Calculated properties

We ran r2SCAN+rVV10 on Ir(SH)Se (#156) and found that its me* in the ab plane is 0.49 mₑ and its electron effective mass me* along the c direction is 0.72 mₑ.

When CsTiO(AsO₄) (#33) is calculated with r2SCAN, the electron effective mass me* along the c direction is 2.9 mₑ, the electron effective mass me* along the b direction is 8.5 mₑ and the electron effective mass along a is 22 mₑ.

When C5H7BrO2Pd (P-1) is calculated with r2SCAN+rVV10, the electron effective mass along a direction 3° from [110] is 0.85 mₑ, the electron effective mass along a direction 3° from [11̄1] is 17 mₑ and the electron effective mass along a direction 30° from [11̄1̄] is 26 mₑ.

When Cs₂DyCl₅ (#62) is calculated with r2SCAN+rVV10, the electron effective mass me* along the b direction is 0.57 mₑ and the electron effective mass along a is 20 mₑ.

When C4H16Br6N2Sn (Pnnm) is calculated with r2SCAN+rVV10, the electron effective mass me* along the c direction is 0.52 mₑ, the electron effective mass me* along the b direction is 0.97 mₑ and the electron effective mass along a is 1.8 mₑ.

When C₂H₆KNO₄S₂ (#14) is calculated with r2SCAN+rVV10, the conduction-band effective mass at 6° from the normal to the (001) plane is 0.58 mₑ, the me* (6° from [100]) is 0.64 mₑ and the electron effective mass me* along the b direction is 0.83 mₑ.

We ran r2SCAN+U+rVV10 on Tl₂HgVCl₆ (#87) and found that its me* in the ab plane is 0.70 mₑ and its electron effective mass me* along the c direction is 0.76 mₑ.

When KMg₂MoF₈ (#12) is calculated with r2SCAN+U, the effective electron mass at 3° to the a* axis is 0.65 mₑ and the electron effective mass perpendicular to that direction is 0.57 mₑ.

When ZnMnGe₂O₆ (#15) is calculated with r2SCAN+U, the conduction-band effective mass at 12° from the normal to the (001) plane is 0.32 mₑ and the electron effective mass perpendicular to that direction is 0.38 mₑ.

We ran r2SCAN on NaRu(CO₃)₂ (#148) and found that its me* in the ab plane is 6.2 mₑ.

We ran r2SCAN+rVV10 on C₁₂H₈CdN₂O₄S (#113) and found that its me* in the ab plane is 23 mₑ and its electron effective mass me* along the c direction is 12 mₑ.

We ran r2SCAN+rVV10 on TlAgHgS₂ (#12) and found that its electron effective mass me* along the b direction is 0.13 mₑ, its effective electron mass at 9° to the a* axis is 0.24 mₑ and its effective mass of electrons at an angle of 9° to the crystallographic c axis is 0.38 mₑ.